Simulation summary

CeNaP₂Se₆ (space group P2₁/c) by r²SCANh -> magnetic moment 1.0 μB per formula unit
chromic bromide (CrBr₃) (space group R3̄) by r²SCAN-L (remark: in its own antiferromagnetic order) -> net moment 0.00 μB/formula unit
Am₂MnBaS₅ (space group I4/mcm) by r2SCAN meta-GGA -> net magnetisation 17.00 μB per formula unit
FeTl5Cd (space group Ama2) by DFT (PBEsol) (remark: another spin order may be lower) -> net magnetic moment 2.67 μB per formula unit
Ru₂CaSi₂ (space group I4/mmm) by r2SCAN meta-GGA -> total spin moment 0.00 μB per formula unit
BaSrMnVO6 (space group F-43m) by DFT (PBEsol) (remark: another spin order may be lower) -> magnetic moment per formula unit 2.12 μB
PtThPo (space group P4/nmm) by r2SCAN meta-GGA -> magnetic moment per formula unit 0.00 μB
Pd₆MnTa (space group P4/mmm) by DFT (PBEsol) -> total magnetic moment per formula unit 4.48 μB